Simulation summary

D022 tantalum trialuminide, niobium on the tantalum site (Nb_Ta), 1/9 substitution
functional: r2SCAN
density of states N(E) averaged over approximately E_F ± 0.4 eV: 0.155 states/eV per atom

InCrTeO6 (P-31c), at 300 kelvin
functional: r2SCAN+U
lattice contribution to the thermal conductivity: 17 W/(m K)
lattice contribution to thermal conductivity in the isotopically pure limit: 18 W/(m K)
lattice thermal conductivity at a grain size of 100 nm: 8.9 W/(m K)
lattice thermal diffusivity α_L: 6.7 mm²/s
volumetric heat capacity at constant volume: 2.60 MJ/(m³ K)
heat-capacity-weighted phonon–phonon linewidth in per cent of frequency: 0.76

KEuSiS4 (P2_1/m)
functional: r2SCAN
volume scaling exponent of the magnetic moment: 0.22
hydrostatic bulk modulus: 22.4 GPa

ZrMnGa (Imma)
functional: r2SCAN
⟨ε_2^inter⟩ (800–2500 nm): 34

NaSr3Pd (I4mm)
functional: AM05
density of states N(E) averaged over approximately E_F ± 0.2 eV: 0.820 states/eV per atom

titania-II, nitrogen on the oxygen site (N_O), at the allowed chemical potentials that minimize its formation energy
functional: r2SCAN with HSE06 band edges
remark: further charges may be stable
defect formation energy E^f for a mid-gap Fermi level: 2.07 eV

Mn2HfTaO8 (Cmmm)
functional: r2SCAN+U
enthalpy of formation: -2.7 eV per atom

CsRb2BO3 (Pmmn)
functional: r2SCAN
electron effective mass m*: 0.47 m₀

Ru2Si3 (Pbcn)
functional: r2SCAN
Frohlich constant for electrons: 0.894
binding energy of the electron polaron: 33 meV
electron polaron mass: 1.4 m₀
hole Fröhlich coupling constant: 0.409
polaron binding energy for holes: 15 meV
hole polaron effective mass: 0.31 m₀

Y2In3Ga3 (Pmmm)
functional: r2SCAN
electric field gradient V_zz at Y: -1.28 ×10²¹ V/m²
yttrium electric field gradient (EFG) asymmetry parameter: 0.80

Li2MgTi3Sb2Te3 (P6_3mc)
functional: r2SCAN
enthalpy of formation: -0.8 eV per atom

NaFeTiS3 (P2_1/m)
functional: r2SCAN + SOC
magnetic anisotropy constant K: 0.037 MJ/m³
magnetocrystalline anisotropy energy: 0.013 meV per magnetic atom

α-PbO2-type germania (Pbcn), electrons in the conduction band
functional: HSE06 + SOC
thermopower at 600 K for a doping level of 1e+18 cm⁻³: -408 uV/K
thermopower at 600 K for a doping level of 1e+19 cm⁻³: -217 uV/K
thermopower at 600 K for a doping level of 1e+20 cm⁻³: -71 uV/K

Sc2Mg2Fe (I4/mmm)
functional: r2SCAN + SOC
local orbital moment on Sc for spin quantisation along the c axis: -0.002 Bohr magnetons
Sc orbital magnetic moment (spin quantization axis along a): -0.002 Bohr magnetons

AuRhS2 (C2/c)
functional: r2SCAN
gold 5d occupation number per atom: 9.6
DOS-weighted average of E − E_VBM over occupied Au 5d states: -3.46 eV
rhodium 4d occupation number per atom: 7.8
DOS-weighted average of E − E_VBM over occupied Rh 4d states: -2.84 eV
sulfur 3p occupation number per atom: 4.5
DOS-weighted average of E − E_VBM over occupied S 3p states: -4.16 eV

orthorhombic yttrium chromite, (0 0 1)-oriented surface, outermost layer O, subsurface 2 O and Y, from the bulk band edges
functional: r2SCAN+U
surface ionization potential: 4.9 eV

platinum pyrophosphate (PtP2O7) (P-1)
functional: r2SCAN
elastic stiffness constant C11: 156 GPa
elastic stiffness constant C12: 60.1 GPa
elastic stiffness constant C13: 77.2 GPa
elastic stiffness constant C22: 115 GPa
elastic stiffness constant C23: 73.3 GPa
elastic stiffness constant C33: 127 GPa

Ba3BiI3 (Pm-3m)
functional: r2SCAN+rVV10
iodine electric field gradient (EFG) asymmetry parameter: 0.00
magnitude of C_Q(I): 179 MHz
highest ν_NQR(I): 53.6 MHz

CH7NO (Pbca)
functional: r2SCAN+rVV10
enthalpy of formation: -0.5 eV per atom

L12 Pt3Cd
functional: HISS+SOC
lowest zone-centre optic mode frequency (negative when imaginary): 119.7 cm-1

SrTa2V2O11 (Cm), holes
functional: HSE06 + SOC
thermopower at 300 K for a doping level of 1e+18 cm⁻³: 657 uV/K
thermopower at 300 K for a doping level of 1e+19 cm⁻³: 459 uV/K
thermopower at 300 K for a doping level of 1e+20 cm⁻³: 264 uV/K
thermopower at 300 K for a doping level of 1e+21 cm⁻³: 106 uV/K

K2TeCl4Br2 (I4/mmm)
functional: HSE06
enthalpy of formation: -1.2 eV per atom

Ir4CuAl5 (P4/mmm)
functional: r2SCAN
resistivity × MFP, worst axis: 30.7 ×10⁻¹⁶ Ω m²

amorphous aluminum strontium titanium hafnium oxide (Sr/(Al+Sr+Ti+Hf) = 0.16, Ti/(Al+Sr+Ti+Hf) = 0.16, Hf/(Al+Sr+Ti+Hf) = 0.08)
functional: r2SCAN+rVV10
remark: a learned potential made the glass
dens.: 4.051 g/cm^3
Young's modulus: 116 GPa
avg. CN of cations: 5.13
mean bond length: 2.029 Å
energy of formation ΔE_f: -3.32 eV per atom

Ba4Fe2WMoO12 (C2)
functional: r2SCAN+U
electric field gradient V_zz at Fe: 15.2 ×10²¹ V/m²
iron electric field gradient (EFG) asymmetry parameter: 0.05
electric field gradient V_zz at W: -4.45 ×10²¹ V/m²
tungsten electric field gradient (EFG) asymmetry parameter: 0.10
electric field gradient V_zz at Mo: -2.44 ×10²¹ V/m²
molybdenum electric field gradient (EFG) asymmetry parameter: 0.05

SrVO3 (P21/m)
functional: r2SCAN+U
hole effective mass along the b axis: 0.56 m₀
effective mass of holes at 8° to the bc-plane normal: 6.4 m₀
hole effective mass m_h* at 8° from [001]: 30 m₀

ScWB3 (Cmcm)
functional: r2SCAN
⟨ε_2^inter⟩ (800–2500 nm): 34

Pt12ZnSn3 (P4/mmm)
functional: r2SCAN
Pt–Pt nearest-neighbor distance: 2.75 Å
shortest Pt–Zn distance: 2.75 Å
shortest Pt–Sn distance: 2.81 Å

B1 KF(100)/orthorhombic Bi2GeO5(110), lattice match 2
functional: r2SCAN+rVV10 with HSE06 band edges
band offset VBM(KF) − VBM(Bi2GeO5): -2.56 eV
band offset CBM(KF) − CBM(Bi2GeO5): 2.31 eV

zinc-blende HgSe (F-43m)
functional: r2SCAN + SOC
remark: The undoped crystal's own electrons and holes change the coefficient by 10 μV/K or more up to 10¹⁹ per cm³ at 300 K, up to 10²⁰ at 600 K and up to 10²⁰ at 900 K, and the second set's often at heavier doping and lower temperature too. Those values, of which some even have their sign reversed, hang on the overlap, and on giving electrons and holes the same relaxation time. r2SCAN can close a real gap. HSE06 gives these bands no gap
undoped Seebeck coefficient α at 300 K (scattering rate ∝ DOS): -97 uV/K
undoped Seebeck coefficient α at 600 K (scattering rate ∝ DOS): -86 uV/K
undoped Seebeck coefficient α at 900 K (scattering rate ∝ DOS): -76 uV/K

Na2PtC2 (P-3m1)
functional: HSE06 + SOC
undoped Seebeck coefficient α at 300 K (scattering rate ∝ DOS): -999 uV/K
undoped Seebeck coefficient α at 600 K (scattering rate ∝ DOS): -532 uV/K
undoped Seebeck coefficient α at 900 K (scattering rate ∝ DOS): -365 uV/K

zinc-blende Si0.5Ge0.5, phosphorus–arsenic complex (P_Ge–As_Si), ordered alloy
functional: HSE06
remark: As_Si–P_Ge can rearrange into a lower defect
(+/0) charge transition level above the VBM: 0.56 eV
(+/0) charge transition level below the CBM: 0.53 eV